DFT results

Ag₂ZnGeSe₃Te (space group Ama2) was studied in r²SCAN, where its mean atomic volume equals 26.3 A^3/atom.
niobium oxide triiodide (NbOI₃) (space group C2) was studied in r2SCAN+rVV10, where its average atomic basin volume of niobium from Bader analysis equals 12.5 Å3, its average atomic basin volume of oxygen from Bader analysis equals 14.9 Å3 and its average atomic basin volume of iodine from Bader analysis equals 43.0 Å3.
A (1 1 0)-oriented surface of TiWN (titanium tungsten nitride) (space group I4₁md) (7.4 Å thick film) was studied in LDA, where its density of states N(E) averaged over approximately EF ± 0.2 eV equals 0.801 states/eV per atom.
the Ca-Li-Bi compound CaLiBi (space group P6₃/mmc) was studied in rMS-RPBEl, where its computed minimum vertical band gap equals 0.435 eV.
SrCa₃Hf₄O₁₂ (strontium calcium hafnium oxide) (space group Pm) was studied in r2SCAN with the gap of HSE06, with independent particles, where its film extinction coefficient at 365 nm equals 0.00 and its optical constant n of the film at a wavelength of 365 nm equals 2.04.
the Sr-Mg-Pd-Cd compound SrMgPd₂Cd (space group I-4m2) was studied in TM, where its density of states N(E) averaged over approximately EF ± 0.2 eV equals 0.388 states/eV per atom.
Within r2SCAN+rVV10, SiS3 (space group P21/c) is found to have a mean atomic volume of 24.6 A^3/atom.
Negative charge carriers (e⁻) in PbTi₂O₅ (lead titanium oxide) (space group Pmmn) was studied in HSE06 + spin-orbit coupling, where its thermopower at 600 K for a doping level of 1e+18 cm⁻³ equals -689 μV/K, its thermopower at 600 K for a doping level of 1e+19 cm⁻³ equals -490 μV/K, its thermopower at 600 K for a doping level of 1e+20 cm⁻³ equals -292 μV/K and its thermopower at 600 K for a doping level of 1e+21 cm⁻³ equals -100 μV/K.
Within MACE-MPA-0+D3(BJ) (machine-learned potential), the Li-Nb-Os-Pb compound LiNbOsPb (space group F-43m) is found to have a Hill-averaged shear modulus GH of 48.66 GPa, a Hill-averaged Young's modulus of 134.4 GPa, a second-order elastic constant C11 of 229.8 GPa, a second-order elastic constant C12 of 168.1 GPa, a second-order elastic constant C44 of 66.02 GPa and a polycrystalline Poisson's ratio ν (Hill average) of 0.381.
Ba₃InSb₃ (barium indium antimonide) (space group Cmce) was studied in r2SCAN+rVV10 shifted to the HSE06 gap, where its zero-frequency electronic refractive index equals 3.16, its high-frequency dielectric constant equals 10.0, its real refractive index (589 nm) equals 3.55, its birefringence in the long-wavelength limit equals 0.118, its birefringence at 589 nm equals 0.081 and its absorption threshold for vertical transitions at α = 1 μm⁻¹ equals 1.03 eV.
Within r²SCAN, the Sr-Pd-Ga compound Sr₃Pd₃Ga₈ (space group C2/m) is found to have a PDOS(EF) of strontium 4d orbitals per eV per atom of Sr of 0.29, a PDOS(EF) of palladium 4d orbitals per eV per atom of Pd of 0.17, a PDOS(EF) of gallium 4s orbitals per eV per atom of Ga of 0.048 and a PDOS(EF) of gallium 4p orbitals per eV per atom of Ga of 0.29.
Within r²SCAN, CuTlTe2 (space group I-42d) is found to have a mean atomic volume of 31.4 A^3/atom.
Within r2SCAN+rVV10, C6O2F4 (space group P21/c) is found to have an energy above hull (E_hull) of 407 meV atom⁻¹, an atomisation energy per atom of 5.41 eV/atom and a density of 2.17 g/cm³.
Within r²SCAN, the Ni-Rh-In compound NiRh₂In₃ (space group P-3m1) is found to have a R(450 nm) of 41 %, a R(550 nm) of 44 %, a R(633 nm) of 49 % and a R(650 nm) of 49 %.
Si₄N₄SO (space group Cm) was studied in SevenNet-l3i5 (machine-learned potential), where its compression modulus equals 135 GPa.
Zr₃AuS (zirconium gold sulfide) (space group Cmcm) was studied in Boltzmann equation in r2SCAN+rVV10 (remark: without scattering by electrons; metallic, and in good metals electrons carry most of the heat; the lattice part leaves out scattering by electrons, so may be too high), where its ratio of maximum to minimum directional lattice thermal conductivity at 300 K from the Boltzmann transport equation with the r2SCAN functional equals 1.90, its lattice thermal conductivity along the least conductive direction at 300 K (BTE, r2SCAN) equals 1.99 W m⁻¹ K⁻¹ and its average lattice thermal conductivity at 300 K (r2SCAN+rVV10) equals 2.97 W m⁻¹ K⁻¹.
Mg₄GeSe₃S₂ (space group Cm) was studied in HSE06, where its computed bandgap energy equals 1.51 eV.
Within WC, dipotassium sulfide (K₂S) (space group Fm-3m) (+3% [111] uniaxial strain) is found to have an energy relative to the unstrained structure of 1.641 meV atom⁻¹ and a uniaxial stress σ (positive in tension) of 0.671 GPa.
Within r2SCAN + spin-orbit coupling, negative charge carriers (e⁻) in TaRuAs (tantalum ruthenium arsenide) (space group F-43m) (remark: The undoped crystal's own electrons and holes change the coefficient by 10 μV/K or more up to 10¹⁸ per cm³ at 900 K, and the second set's often at heavier doping and lower temperature too. Those values hang on the gap, and on giving electrons and holes the same relaxation time. r2SCAN usually makes a gap too narrow. HSE06 gives these bands a gap of 1.32 eV) is found to have a maximum PF/τ at 300 K of 17 ×10¹⁰ W/(m K² s), a maximum PF/τ at 600 K of 54 ×10¹⁰ W/(m K² s) and a maximum PF/τ at 900 K of 97 ×10¹⁰ W/(m K² s).
Tl₂NpF₆ (thallium neptunium fluoride) (space group P4₂/mnm) was studied in r2SCAN+U, where its energy above hull (E_hull) equals 51 meV atom⁻¹ and its density equals 6.08 g/cm³.
Within HSE06, C₇H₆Cl₂OS (space group P2₁2₁2₁) is found to have a computed bandgap energy of 4.45 eV.
Negative charge carriers (e⁻) in Zr₂ON₂ (space group P1) was studied in r2SCAN + spin-orbit coupling, where its thermopower at 900 K for a doping level of 1e+18 cm⁻³ equals -584 μV/K, its thermopower at 900 K for a doping level of 1e+19 cm⁻³ equals -387 μV/K, its thermopower at 900 K for a doping level of 1e+20 cm⁻³ equals -198 μV/K and its thermopower at 900 K for a doping level of 1e+21 cm⁻³ equals -49 μV/K.
the Ta-Ru-Co-Al compound TaRu₃Co₂Al₄ (space group Amm2) was studied in BEEF-vdW, where its density of states N(E) averaged over approximately EF ± 0.2 eV equals 0.346 states/eV per atom and its spin polarization ratio near the Fermi energy equals -1.12 %.
Within r²SCAN, Ni₄GaB (nickel gallium boride) (space group Immm) is found to have a per-atom electron population of the occupied Ni(3d) states of 8.8, a band center ε_3d − EF of occupied Ni states of -2.07 eV, a per-atom electron population of the occupied Ga(4s) states of 1.3, a band center ε_4s − EF of occupied Ga states of -7.62 eV, a per-atom electron population of the occupied Ga(4p) states of 2.6 and a band center ε_4p − EF of occupied Ga states of -3.97 eV.
Within r²SCAN, the Ba-Cu-Zn-Ga compound Ba₂CuZn₃Ga₄ (space group P-4m2) is found to have a hyperbolic window width of 0.00 eV and an average interband ε₂ between 800 and 2500 nm of 28.
CsNaHg₂I₆ (cesium sodium mercury iodide) (space group R-3) was studied in r2SCAN+rVV10, where its per-atom electron population of the occupied Cs(5p) states equals 6.0, its occupied Cs 5p band centre relative to the VBM equals -7.46 eV, its per-atom electron population of the occupied Hg(5d) states equals 10, its occupied Hg 5d band centre relative to the VBM equals -6.05 eV, its per-atom electron population of the occupied I(5p) states equals 5.5 and its occupied I 5p band centre relative to the VBM equals -1.13 eV.
GaAlTe2 (space group P-6m2) was studied in HSE06 + spin-orbit coupling, where its intrinsic electrical conductivity in the a direction divided by the relaxation time at 600 K equals 0.00012 ×10¹⁸ per Ω m s, its intrinsic electrical conductivity in the a direction divided by the relaxation time at 900 K equals 0.0073 ×10¹⁸ per Ω m s, its undoped electrical conductivity over relaxation time along the c axis at 600 K equals 0.00019 ×10¹⁸ per Ω m s and its undoped electrical conductivity over relaxation time along the c axis at 900 K equals 0.011 ×10¹⁸ per Ω m s.
Within r2SCAN+rVV10, Pm-3m YMg(110) on Fm-3m HgPo(110) is found to have an ideal work of separation of 2.37 J m⁻² and a shortest film–substrate distance of 2.93 Å.
Zr2Ta3Nb3O12 (space group P1) was studied in r2SCAN+D3(BJ)-ATM (remark: doubtful: it includes the strain energy of another functional's geometry), where its alloy formation enthalpy from the R-3 parent compounds ZrNb₃O₆ and ZrTa₃O₆ equals -3.668 meV atom⁻¹.
Within r2SCAN+rVV10 with HSE06 band edges, Te on I's site in rhombohedral BiI3 (space group R-3) is found to have a zero-phonon line (ZPL) for electron capture at q = 0 of 1.99 eV, a structural relaxation energy after a defect of charge 0 captures an electron of 0.46 eV, an average phonon energy for electron capture in charge state 0 of 13 meV, a lower limit on the Huang–Rhys factor for electron capture by a center of charge 0 of 34.3, a classical electron capture barrier for charge state 0 of 1.28 eV and a PL peak position for radiative electron capture by the 0 charge state of 1.53 eV.
trigonal SnS₂ (0001) covered by rhombohedral Al₂O₃ (0001) was studied in r2SCAN+rVV10 with HSE06 band edges, where its VBO (Al₂O₃ relative to SnS₂) equals -0.16 eV and its CBO (Al₂O₃ relative to SnS₂) equals 5.75 eV.
Within ωB97X, Mg₄Se₃O (space group Pm-3m) is found to have an onset of the high-absorption region (α ≥ 10/μm) of 8.521 eV, a reflectance at 589 nm of 9.754 %, a real refractive index (589 nm) of 1.908, a k (589 nm) of 0.000, a real refractive index (193 nm) of 2.161 and a k (193 nm) of 0.000.